Computed values

When monoclinic Hf2NbSSe2Te3 (Cm, monoclinic) is calculated with optB88-vdW, the unit cell volume (Z = 2) is 482.3 Å³ and the volume per atom is 26.79 Å³.
When Sr3CaPd4P4 (Pmm2) is calculated with DFT (r2SCAN), the unit cell volume is 258.3 Å³ and the number of formula units Z is 1.
We ran r2SCAN+U+rVV10 on rhombohedral CoI12Y7 (R-3, rhombohedral) and found that its cell volume V (hexagonal axes) is 2180 Å³ and its number of formula units Z is 3.
We ran DFT (PBE) on tetragonal N2ScY (P4/mmm, tetragonal) and found that its unit cell volume (Z = 1) is 52.96 Å³.
We ran AM05 on LaAuZn2Ga (F222) and found that its cell volume (Z = 4) is 385.6 Å³ and its volume per atom is 19.28 Å³.
When Nb2MoZn (P4/mmm) is calculated with PET-OMat-S (machine-learned potential), the unit cell volume (4 atoms) is 66.88 Å³.
When Mg2SnSe4 (Pnma) is calculated with DFT (r2SCAN), the cell volume (Z = 4) is 707.3 Å³.
When tetragonal C6H8FNO2 (P41, tetragonal) is calculated with r2SCAN+rVV10, the unit-cell volume is 577.4 Å³, the number of formula units Z is 4 and the volume per atom is 8.020 Å³.
We ran DFT (r2SCAN) on triclinic BiK8O32Sr8V7 (P1, triclinic) and found that its cell volume (Z = 1) is 885.4 Å³ and its volume per atom is 15.81 Å³.
When orthorhombic Al3Cu4 (Immm, orthorhombic) is calculated with hybrid DFT (HSE06) (remark: doubtful: it relaxed to a cell whose proportions differ from the given one's by over 8%), the unit-cell volume (Z = 2) is 183.8 Å³.
When cubic CsSrCl3 (Pm-3m) is calculated with PBEsol+D3, the volume of the conventional unit cell (Z = 1) is 173.0 Å³ and the volume per atom is 34.59 Å³.
We ran revPBE on MgNiTe2 (P-4m2) and found that its cell volume V (Z = 1) is 119.3 Å³.
When Ca2IrAl3 (R-3m) is calculated with DFT (r2SCAN), the conventional cell volume (hexagonal axes) is 348.3 Å³, the number of atoms in the cell is 18 and the volume per atom is 19.35 Å³.
We ran vdW-DF-cx on tetragonal Cl4Sn (I-42m, tetragonal) and found that its unit cell volume (10 atoms) is 305.7 Å³.
When Cs7Cu2Cl11 (Pmm2) is calculated with r2SCAN+rVV10, the unit cell volume (20 atoms) is 613.8 Å³ and the volume per atom is 30.69 Å³.
We ran MACE-MPA-0 (machine-learned potential) on In2CuO4 (I4/mmm) and found that its conventional cell volume is 167.7 Å³ and its number of formula units Z is 2.
When monoclinic CaMg4Pt2Sr (Pm, monoclinic) is calculated with DFT (PBEsol), the cell volume V is 185.5 Å³ and the number of formula units Z is 1.
When monoclinic CdO3Zn2 (Cc, monoclinic) is calculated with hybrid DFT (HSE06), the unit cell volume is 317.3 Å³, the number of formula units Z is 4 and the volume per atom is 13.22 Å³.
When orthorhombic CrO3Tl (Pnma, orthorhombic) is calculated with r2SCAN+U, the cell volume is 221.8 Å³ and the number of formula units Z is 4.
When orthorhombic GeNa2O4Zn (Pmn21, orthorhombic) is calculated with DFT (r2SCAN), the volume of the unit cell is 210.7 Å³ and the number of formula units Z is 2.
When monoclinic AlGa3O6 (Cm, monoclinic) is calculated with DFT (PBEsol), the unit cell volume is 204.7 Å³, the number of formula units Z is 2 and the volume per atom is 10.23 Å³.
We ran SevenNet-l3i5 (machine-learned potential) on hexagonal GeHfPt (P-62m, hexagonal) and found that its unit cell volume is 155.6 Å³, its number of formula units Z is 3 and its volume per atom is 17.29 Å³.
We ran r2SCAN+rVV10 on rhombohedral As3BaLiZn3 (R3m, rhombohedral) and found that its unit cell volume (hexagonal axes, Z = 3) is 510.0 Å³.
We ran DFT (r2SCAN) on rhombohedral AlGa2Ni4Y (R-3m, rhombohedral) and found that its volume of the conventional unit cell (hexagonal axes, Z = 3) is 340.8 Å³.